Calculated properties

formula & space group & method & result \\
\hline
NiIn2O4 & Imma & MACE-MPA-0 (machine-learned potential) & volume of the conventional unit cell 362.8 Å³; number of atoms in the cell 28 \\
Lu2PdCu & Pmc2_1 & DFT-HSE06 & conventional cell volume (Z = 2) 168.2 Å³ \\
Cu4Si & I4/m & DFT-PBEsol & conventional cell volume (10 atoms) 114.6 Å³ \\
Hg2ZnTeS2 & Imm2 & r2SCAN+D3(BJ)-ATM & unit-cell volume 315.1 Å³; number of atoms in the cell 12 \\
CsLiCdO2 & C2/m & DFT-PBEsol & volume of the conventional unit cell (Z = 4) 332.4 Å³ \\
Fe2IrZn & P4/mmm & DFT-r2SCAN & conventional cell volume 52.00 Å³; number of formula units Z 1; volume per atom 13.00 Å³ \\
Cu2GaMnSe4 & Fmm2 & CHGNet 0.3.0 (machine-learned potential) & cell volume V (32 atoms) 716.6 Å³; volume per atom 22.39 Å³ \\
LaIrB & P2_1/c & DFT-PBE & volume of the conventional unit cell 232.2 Å³; number of atoms in the cell 12; volume per atom 19.35 Å³ \\
KRbSn2O3 & R-3m & PBE+D3(BJ) & volume of the unit cell (hexagonal axes, 21 atoms) 481.1 Å³; volume per atom 22.91 Å³ \\
BiSbTe3 & R3m & PET-MAD-S 1.6 (machine-learned potential) & volume of the unit cell (hexagonal axes) 485.3 Å³; number of atoms in the cell 15 \\
Al6In2Te2Se3S3 & P3m1 & PBE+D3(BJ)+SOC & cell volume V (16 atoms) 414.0 Å³ \\
Al4P3As & R3m & DFT-PBE & unit cell volume (hexagonal axes) 516.0 Å³; number of formula units Z 3 \\
ordered In1.5Ga0.5SbBi & Cm & DFT (LDA) & conventional cell volume 536.7 Å³; number of atoms in the cell 16; volume per atom 33.54 Å³ \\
BeO & Pnnm & DFT-r2SCAN & cell volume V (24 atoms) 166.1 Å³; volume per atom 6.920 Å³ \\
AgCu3In3 & I4mm & MACE-MPA-0 (machine-learned potential) & unit cell volume (Z = 2) 251.6 Å³; volume per atom 17.97 Å³ \\
SrCu2O2 & I41/amd & BEEF-vdW & volume of the conventional unit cell (Z = 4) 311.0 Å³ \\
Ni3Fe & R-3m & SevenNet-0 (machine-learned potential) & cell volume (hexagonal axes) 131.4 Å³; number of formula units Z 3 \\
ordered In0.5Ga0.25Al0.25P & P-4m2 & PET-OMAD-S (machine-learned potential) & cell volume V 181.8 Å³; number of atoms in the cell 8 \\
Zn2NiPoO6 & C2/c & r2SCAN+U & cell volume V (40 atoms) 458.4 Å³; volume per atom 11.46 Å³ \\
Hf5NiOs4 & P4/mmm & DFT-r2SCAN & cell volume 168.8 Å³; number of atoms in the cell 10; volume per atom 16.88 Å³ \\
BaSnHf2O6 & P4/mmm & MACE-MPA-0 (machine-learned potential) & cell volume V (10 atoms) 145.7 Å³; volume per atom 14.57 Å³ \\
HfZr2Tl6Ga3 & Fmmm & DFT-HSE06 & unit cell volume (48 atoms) 1042 Å³ \\
AcP3O9 & C222_1 & DFT-r2SCAN & unit cell volume (Z = 4) 772.2 Å³; volume per atom 14.85 Å³ \\
Mg3CdO4 & Pm-3m & MACE-MPA-0+D3(BJ) (machine-learned potential) & cell volume 85.20 Å³; number of formula units Z 1 \\
Cd4S3Se & Pmm2 & Stillinger-Weber (force field) & unit cell volume 204.2 Å³; number of formula units Z 1 \\
PdSnF6 & R-3 & DFT-r2SCAN & unit-cell volume (hexagonal axes, 24 atoms) 337.9 Å³ \\
Sc2AuGe3 & P3m1 & DFT-PBEsol & cell volume V 107.1 Å³; number of formula units Z 1 \\
SrCa2Cd3O6 & C2/m & DFT-r2SCAN & conventional cell volume 333.4 Å³; number of atoms in the cell 24 \\
PbBrF & P4/nmm & HSE06+D3 & conventional cell volume (Z = 2) 129.4 Å³ \\
Y2ScRh3Ni6 & C2/m & r2SCAN+rVV10 & unit cell volume (Z = 2) 340.7 Å³ \\
Pt3Se4Te2 & P3m1 & rVV10 & conventional cell volume (Z = 1) 208.9 Å³; volume per atom 23.21 Å³ \\
ordered Mo0.5W0.5S3 & P4mm & DFT-PBE & unit-cell volume 266.3 Å³; number of atoms in the cell 8 \\